DFT results

Task: estimate the r2SCAN+rVV10 result for K2Ag4S3 in C2/m.
Answer: volume of the conventional unit cell (36 atoms) 803.5 Å³

Q: What does r2SCAN+U give for ZnSc2GeO6 in P-1?
A: The unit-cell volume is 222.2 Å³ and the number of formula units Z is 2.

Task: estimate the r2SCAN meta-GGA result for YZr4N6 in Cmcm.
Answer: unit cell volume (Z = 4) 561.4 Å³

Task: estimate the r2SCAN+SOC result for TaMoN2 in Pmm2.
Answer: volume of the conventional unit cell 41.71 Å³ and number of formula units Z 1

Q: What does r2SCAN+rVV10 give for YPSe2S2 in P-1?
A: The unit-cell volume is 298.8 Å³, the number of formula units Z is 2 and the volume per atom is 24.90 Å³.

Task: estimate the PET-OMAD-S (machine-learned potential) result for ikunolite (Bi4S3).
Answer: conventional cell volume (hexagonal axes, 21 atoms) 574.3 Å³

Q: What does DFT (PBE) give for stannite Cu2CdSnSe4 in I-42m?
A: The unit-cell volume (Z = 2) is 407.2 Å³.

Q: What does r2SCAN meta-GGA give for Hf5AuB8Bi in P3m1?
A: The volume of the unit cell (Z = 1) is 187.1 Å³ and the volume per atom is 12.47 Å³.